monoclinic ordered GaP0.25As0.625Sb0.125 (No. 6), Zn_Ga (site 5 of 8), 1 out of 16
functional: BEEF-vdW
remark: doubtful: it includes the strain energy of another functional's geometry
substitution energy: 0.46 eV

hexagonal Y3Zr3NiTe2 (No. 189)
functional: r2SCAN
interband ε2 (3 eV): 14
interband ε2 (5 eV): 10

tetragonal InGaAs2(112) [zincblende (110)] deposited on tetragonal InGaP2(100) [zincblende (110)], fit 3
functional: HSE06
remark: not checked against measurements
valence offset (film less substrate): 0.49 eV
conduction offset (film less substrate): -0.71 eV

rhombohedral NiBr2 (No. 166), 600 K
functional: r2SCAN+U+rVV10
cubic forces at classical thermal displacements percent of harmonic: 27
four phonon percent of heat carrying phonons scattering: 16
tunnelling percent of conductivity: 3

monoclinic Sr2EuSbO6 (No. 14)
functional: r2SCAN
energy above hull: 0.0 meV/atom
cohesive energy: 5.27 eV/atom
density: 6.27 g/cm³
formation energy with spin-orbit coupling: -2.739 eV/atom
observed: Sr2EuSbO6 (tetragonal): density 6.3 g/cm³

rhombohedral NiCr3(OH)6Cl2 (No. 166)
functional: HSE06
sizes of the largest moments within atomic spheres (Cr): 3.16 μB
sizes of the largest moments within atomic spheres (Ni): 1.71 μB

M'-GdTaO4(001) deposited on rhombohedral NaHF2(11-20)
functional: r2SCAN+rVV10 with HSE06 band edges
remark: 4f levels left out
valence offset (film less substrate): 2.34 eV
conduction offset (film less substrate): -1.47 eV

orthorhombic Na2FePdF7 (No. 74)
functional: r2SCAN+U
largest atomic moment: 4.05 μB
magnetisation: 0.24 T
lead of parallel spins over the best other order: -70.2 meV per magnetic atom

RbKHgF6 (P3m1)
functional: r2SCAN
electron mass (in the ab plane): 3.6 m_e

tetragonal Mg2Ir (No. 139)
functional: r2SCAN
states at Fermi level with spin-orbit coupling: 0.30 per eV per atom
cohesive energy with spin-orbit coupling: 3.60 eV/atom

monoclinic ordered Rb0.5K0.5NO3 (No. 15)
functional: r2SCAN
formation energy: -1.05 eV per atom

IrAsTe (P213)
functional: SCAN0
median energy of the optical transitions: 5.227 eV

MnPd2F8 (C2/c)
functional: r2SCAN+U
mean Bader basin volume (Mn): 8.9 Å³
mean Bader basin volume (Pd): 13.3 Å³
mean Bader basin volume (F): 14.0 Å³

sanbornite (BaSi2O5), v_O, 8d site (0.09, 0.04, 0.76), growth conditions most favorable to the defect
functional: r2SCAN with HSE06 band edges
remark: further charges may be stable
formation energy with Fermi level in mid gap: 0.93 eV

AgReO4 (I41/a)
functional: r2SCAN+rVV10
net magnetic moment: 0.00 μB per atom

Y4Te3 (R-3m)
functional: PBEsol
lowest optical phonon at the zone centre (negative if imaginary): 56.98 cm⁻¹